* ZrTiSi4 in Amm2: MACE-MPA-0 (machine-learned potential) cell volume (12 atoms) 186.3 Å³, volume per atom 15.52 Å³
* CaBi$_{4}$O$_{6}$Br$_{2}$ in I4/mmm: rVV10 volume of the conventional unit cell (26 atoms) 500.6 Å³
* Hf$_{2}$CH in P3m1: DFT-r2SCAN unit cell volume 50.24 Å³, number of atoms in the cell 4
* Fe$_{7}$Ni in C2/m: EAM (force field) unit cell volume 183.8 Å³, number of formula units Z 2
* Ga$_{4}$SbAs$_{3}$ in Pm: PET-OMat-S+D3(BJ) (machine-learned potential) cell volume V (8 atoms) 194.9 Å³
* Cd$_{3}$BeS$_{4}$ in P$\bar{4}$3m: DFT-r2SCAN conventional cell volume 177.0 Å³, number of atoms in the cell 8, volume per atom 22.13 Å³
* Mn$_{3}$Pd$_{5}$ in P2/m: DFT-PBEsol volume of the conventional unit cell 113.2 Å³, number of atoms in the cell 8
* Y$_{2}$ZrN$_{3}$ in C2/m: BEEF-vdW cell volume 165.1 Å³, number of formula units Z 2
* In$_{2}$Ge$_{2}$O$_{5}$ in P$\bar{3}$m1: DFT (LDA) cell volume V (Z = 1) 116.7 Å³, volume per atom 12.97 Å³
* Cs$_{2}$AcLaTeS$_{3}$ in Pm: MACE-MPA-0+D3(BJ) (machine-learned potential) cell volume V (8 atoms) 281.1 Å³
* LaGeCl in R$\bar{3}$m: r²SCAN+rVV10 volume of the unit cell (hexagonal axes) 477.5 Å³, number of atoms in the cell 18
* LiV2F7 in P-1: r²SCAN+rVV10 volume of the conventional unit cell (20 atoms) 210.2 Å³, volume per atom 10.51 Å³
* Ba$_{23}$AgW$_{7}$TcO$_{48}$ in R3: r²SCANh unit-cell volume (hexagonal axes, Z = 3) 3926 Å³
* Zr$_{7}$AlN$_{2}$ in Fm$\bar{3}$m: DFT-r2SCAN volume of the unit cell 737.7 Å³, number of formula units Z 4
* HfTa2W2Cr in C2/m: DFT-r2SCAN unit cell volume (Z = 2) 205.2 Å³
* Hg6SSe3Te2 in P3m1: Stillinger-Weber (force field) cell volume (Z = 1) 351.7 Å³